Simulation summary

crystal  symmetry  system  method  remark  result
Pb₃Zn₃(TeO₆)(PO₄)₂  P321, #150  hole-type charge carriers  r²SCAN + spin-orbit coupling  The holes are so heavy that they may hop rather than move in bands, which the calculation assumes  Seebeck coefficient at 600 K (doping 1e+18 per cm³) 799 μV/K; Seebeck coefficient at 600 K (doping 1e+19 per cm³) 600 μV/K; Seebeck coefficient at 600 K (doping 1e+20 per cm³) 402 μV/K; Seebeck coefficient at 600 K (doping 1e+21 per cm³) 205 μV/K
Ag₃(SeO₄)F  P-43m, #215  hole-type charge carriers  r²SCAN + spin-orbit coupling  The undoped crystal's own electrons and holes change the coefficient by 10 μV/K or more up to 10¹⁸ per cm³ at 600 K and up to 10²⁰ at 900 K, and the second set's often at heavier doping and lower temperature too. Those values, of which some even have their sign reversed, hang on the gap, and on giving electrons and holes the same relaxation time. r2SCAN usually makes a gap too narrow. HSE06 gives these bands a gap of 1.97 eV  Seebeck coefficient at 600 K (doping 1e+18 per cm³) 361 μV/K; Seebeck coefficient at 600 K (doping 1e+19 per cm³) 592 μV/K; Seebeck coefficient at 600 K (doping 1e+20 per cm³) 402 μV/K; Seebeck coefficient at 600 K (doping 1e+21 per cm³) 220 μV/K
LiBaP  P6₃/mmc, #194  hole-type charge carriers  HSE06 + spin-orbit coupling  -  Seebeck coefficient at 600 K (doping 1e+18 per cm³) 576 μV/K; Seebeck coefficient at 600 K (doping 1e+19 per cm³) 380 μV/K; Seebeck coefficient at 600 K (doping 1e+20 per cm³) 203 μV/K; Seebeck coefficient at 600 K (doping 1e+21 per cm³) 83 μV/K
BiTeSe  C2/m, #12  conduction electrons  HSE06 + spin-orbit coupling  -  Seebeck coefficient at 600 K (doping 1e+18 per cm³) 23 μV/K; Seebeck coefficient at 600 K (doping 1e+19 per cm³) -80 μV/K; Seebeck coefficient at 600 K (doping 1e+20 per cm³) -149 μV/K